Mn2Ni4InSn in P4/mmm was studied in r²SCAN, where its magnetic moment equals 9.09 μB/formula unit. ZrCuGe in Pnma was studied in r²SCAN, where its magnetic moment equals 0.00 μB/formula unit.